Crystal	Symmetry	Case	Functional	Remark	Result
PdLa2Si	P2_1/m	-	r2SCAN	-	absorption cross section per unit volume of a small sphere in water from 400 to 700 nm 18 μm²/μm³; absorption cross section per unit volume of a small sphere in water from 700 to 1350 nm 6.3 μm²/μm³
Fe4N(111)/WS2(0001) stack	-	-	r²SCAN+rVV10	this method failed a lab check: work of separation	work per unit area to separate the interface into two free surfaces 1.28 J/m²
C5H4O2N2	P2_1	-	r²SCAN+rVV10	-	incompressibility 17 GPa
Pt5Ba12As	C2/m	-	r²SCAN+rVV10	-	As 4p orbital occupancy per atom 5.0; occupied As 4p band center relative to the Fermi level -1.95 eV
AuNaS	Cmcm	-	PBEsol	without LO-TO splitting	top zone-centre optical mode 352 cm⁻¹
LiMnTiO4	C2/c	-	r²SCAN+U	-	electron effective mass for density of states calculations 5.7 m0; electron effective density of states (Nc) at 300 K 3.4e+20 cm⁻³; energy of the next same-spin conduction band above the lowest conduction band 0.32 eV; hole effective mass m_h* 3.8 m0; valence-band density-of-states effective mass 7.9 m0; N_v at 300 K 5.5e+20 cm⁻³
InLaGeS4	P2_1	Ge-site Fe, at the chemical potential limit most favorable to the defect	r²SCAN+rVV10 with HSE06 band edges	-	defect formation energy at the valence band maximum (q = -4) 7.73 eV
LaNi2Ir	R-3m	-	r2SCAN	-	Ir 5d orbital occupancy per atom 8.1; occupied Ir 5d band center relative to the Fermi level -2.95 eV
non-crystalline Ga2O3	-	interstitial Cu atom, site-averaged	HSE06	this method failed its lab check; a learned potential made the glass; the carrier often lies away from the defect	charge-state transition level (+3/+2) referenced to the VBM 0.23 eV; charge-state transition level (+3/+2) under the CBM 3.52 eV
InCuZr4N2	P-6m2	-	r2SCAN	-	minimum Zr–N interatomic distance 2.27 angstrom; minimum Zr–Cu interatomic distance 2.81 angstrom; minimum Zr–In interatomic distance 3.12 angstrom
BaZnC2N4 (100) surface	Pbca	top layer Zn, then N, from the bulk band edges	r2SCAN	-	surface ionisation energy 5.13 eV
F-43m GaP(110) on Pnnm CaBr2(110)	-	-	r²SCAN+rVV10 with HSE06 band edges	-	hole barrier from GaP into CaBr2 2.24 eV; electron barrier from CaBr2 into GaP -1.43 eV
La2AsSe	I4_1/amd	-	r²SCAN+rVV10	-	ρ × λ (worst axis) 22.2 ×10⁻¹⁶ Ω m²
Al2GaPdSc4	R-3m	-	r2SCAN	-	Fermi-level DOS projected onto Sc 3d orbitals (per eV per Sc atom) 0.68; Fermi-level DOS projected onto Pd 4d orbitals (per eV per Pd atom) 0.40; Fermi-level DOS projected onto Ga 4s orbitals (per eV per Ga atom) 0.029; Fermi-level DOS projected onto Ga 4p orbitals (per eV per Ga atom) 0.23; Fermi-level DOS projected onto Al 3p orbitals (per eV per Al atom) 0.26
Pu2BrCl8	P-1	-	r²SCAN+rVV10	-	⟨q_Bader⟩(Pu) 2.22 e; ⟨q_Bader⟩(Br) -0.19 e; ⟨q_Bader⟩(Cl) -0.53 e
BiSr2Ba2SbTe	P2_12_12_1	-	a photovoltaic cell's simulation (drift-diffusion, with HSE06's gap and AMSET on r²SCAN's bands)	-	fill factor under solar illumination 78 %; short-circuit current per unit incident power under solar illumination 269 mA/W; Voc (solar illumination) 0.78 V